Formula  Space group  Method  Result
Sc2TiPtN  P4/mmm  DFT (r2SCAN)  interband ε2 (0.5 eV) 67; interband ε2 (0.75 eV) 33; interband ε2 (1 eV) 18; interband ε2 (1.25 eV) 14; interband ε2 (1.5 eV) 13; interband ε2 (2 eV) 15
Ti2IrSe6  C2/m  r²SCAN+rVV10  interband ε2 (0.5 eV) 5.2; interband ε2 (0.75 eV) 8.2; interband ε2 (1 eV) 12; interband ε2 (1.25 eV) 12; interband ε2 (1.5 eV) 9.2; interband ε2 (2 eV) 8.1
Ni4PdPt4  I4/mmm  DFT (r2SCAN)  interband ε2 (3 eV) 12; interband ε2 (5 eV) 5.1
EuFe4Al8  I4/mmm  DFT (r2SCAN)  interband ε2 (0.5 eV) 68; interband ε2 (0.75 eV) 38; interband ε2 (1 eV) 33; interband ε2 (1.25 eV) 30; interband ε2 (1.5 eV) 20; interband ε2 (2 eV) 16